First-principles data

At the r2SCAN+rVV10 level, Tb$_{6}$HgSe$_{4}$ (space group Cmcm) shows a unit cell volume of 1119 Å³ and a number of atoms in the cell of 44.